Computed values

Q: What does DFT-PBE give for CsLiO6Ta2 (space group Fm-3m)?
A: The unit cell volume is 536.0 Å³ and the number of formula units Z is 4.

Q: What does r2SCAN+U give for MnO6WZn (space group P42nm)?
A: The unit cell volume (18 atoms) is 186.8 Å³.

Task: estimate the DFT (r2SCAN) result for CdN29Pm29S (space group C2/m).
Answer: unit cell volume 2008 Å³ and number of atoms in the cell 120

Q: What does PET-OMat-S (machine-learned potential) give for CdMnTe2 (space group R3m) (remark: not the ground state)?
A: The unit cell volume (hexagonal axes, Z = 3) is 409.2 Å³.

Task: estimate the DFT (r2SCAN) result for CuNi4S8 (space group F-43m).
Answer: unit cell volume 849.2 Å³ and number of atoms in the cell 52

Task: estimate the DFT-PBEsol result for As2In6P3Sb (space group C2/m).
Answer: unit cell volume 533.8 Å³, number of formula units Z 2 and volume per atom 22.24 Å³

Task: estimate the DFT (r2SCAN) result for Mg2MnPd5 (space group Pbam).
Answer: unit cell volume (16 atoms) 243.7 Å³ and volume per atom 15.23 Å³

Task: estimate the DFT-PBEsol result for TaIrAl (space group Imma).
Answer: unit cell volume (12 atoms) 181.5 Å³